Compound, Space group, Functional, Result
PdIn2, "R-3m, #166", HSE06, unit cell volume (hexagonal axes) 188.0 Å³; number of atoms in the cell 9
BiCuS2, P3m1, r2SCAN, unit cell volume 86.32 Å³; number of formula units Z 1
CaRhGeN, "P4/nmm, #129", HISS, unit cell volume (Z = 2) 131.0 Å³; volume per atom 16.38 Å³
Al4Rh2O9, "C2/m, #12", HSE06, unit cell volume 565.2 Å³; number of atoms in the cell 60
Ti5MoAu2, "P-4m2, #115", HSE06, unit cell volume 129.0 Å³; number of formula units Z 1; volume per atom 16.13 Å³
Li6O2(O2), "P2/m, #10", r2SCAN, unit cell volume (80 atoms) 651.2 Å³
Mn3NiF8, "P2/m, #10", SevenNet-l3i5 (machine-learned potential), unit cell volume (Z = 1) 158.4 Å³
tetrahedrite Cu12Sb4S13, -, optB88-vdW, unit cell volume 1123 Å³; number of atoms in the cell 58; volume per atom 19.36 Å³
Al4Se3, "Pnnm, #58", r2SCAN+rVV10, unit cell volume (Z = 4) 607.3 Å³; volume per atom 21.69 Å³
CaNi2Si2, "I4/mmm, #139", MACE-MPA-0 (machine-learned potential), unit cell volume (Z = 2) 155.0 Å³
La4TeSe3S2, "Pm, #6", r2SCAN+D3(BJ), unit cell volume 328.7 Å³; number of formula units Z 1; volume per atom 32.87 Å³
Ta4CP2N, "P-3m1, #164", PBEsol, unit cell volume (Z = 1) 104.9 Å³
MoP, "P-6m2, #187", PBEsol, unit cell volume 28.29 Å³; number of atoms in the cell 2
CoNiZn, "P-3m1, #164", r2SCAN, unit cell volume (6 atoms) 69.12 Å³
CaNiIn4, "Cmcm, #63", r2SCAN, unit cell volume 536.9 Å³; number of atoms in the cell 24
Al2Ga2P2AsSb, "Cm, #8", PET-MAD-S 1.6 (machine-learned potential), unit cell volume 368.3 Å³; number of formula units Z 2; volume per atom 23.02 Å³